Computed values

TiNbGaC (P-6m2), Si_{C} defect, with 25% silicon | DFT-LDA | density of states within about 0.4 eV of the Fermi energy: 0.456 states/eV per atom
LaMg8Zn4 (I4/mmm) | r2SCAN meta-GGA | ħω_ph at 50% of cumulative ρ(77 K): 10 meV